First-principles data

According to r2SCAN+rVV10, HgLiKS2 [P3m1, No. 156] has a conventional cell volume (Z = 1) of 115.2 Å³ and a volume per atom of 23.05 Å³.

According to r2SCAN, Al2MgSi2 [P-3m1, No. 164] has a cell volume of 95.05 Å³ and a number of atoms in the cell of 5.